At the r²SCAN+rVV10 shifted to the HSE06 gap level, C11H8Br3O7Re (space group P-1) shows an index of refraction at 45° to the a-axis for a wavelength of 589 nm of 1.79, an index of refraction at 589 nm for light polarized 36° from the c-axis of 2.23 and an index of refraction at 589 nm along a principal axis tilted 38° from b of 2.47.